MACE-MPA-0 (machine-learned potential) run on YPtSiGe (#63) finished: volume = 19.2 Å³ per atom
r2SCAN+rVV10 run on PbSnTeSe (#160) finished: density = 7.26 g/cm³, energy above competing phases = 25 meV/atom, cohesive energy = 3.38 eV/atom
r2SCAN + spin-orbit coupling run on LaCuSi (#194), electrons as charge carriers (remark: The undoped crystal's own electrons and holes change the coefficient by 10 μV/K or more up to 10²¹ per cm³ at 300 K, up to 10²¹ at 600 K and up to 10²¹ at 900 K, and the second set's often at heavier doping and lower temperature too. Those values hang on the overlap, and on giving electrons and holes the same relaxation time. r2SCAN can close a real gap. HSE06 gives these bands no gap) finished: highest power factor over relaxation time (300 K) = 1.8 ×10¹⁰ W/(m K² s)
r2SCAN+rVV10 run on Ba3Al2S6 (#15), at 600 kelvin finished: lattice thermal conductivity (a) = 0.76 W/(m K), lattice thermal conductivity (b) = 0.50 W/(m K), lattice thermal conductivity (c) = 0.64 W/(m K)
r2SCAN+U run on K2FeMo2O8·2H2O (#2) finished: distance to the next valence band of its spin = 2.26 eV, distance to the valence top of the other spin = 1.24 eV
PBEsol+DMFT run on Cu6Pd2BiSb (P-6m2), on the lattice of Cu6In2BiSb finished: largest lasting moment of a d shell in the paramagnet = 0.016 μB, largest instantaneous moment of a d shell = 0.593 μB, mass enhancement of the quasiparticles = 1.009
r2SCAN meta-GGA run on Fr2NaEuF6 (Fm-3m) finished: volume = 19.5 Å³ per atom
r2SCAN+rVV10 run on LuVBi2 (#11) finished: formation energy = -0.42 eV per atom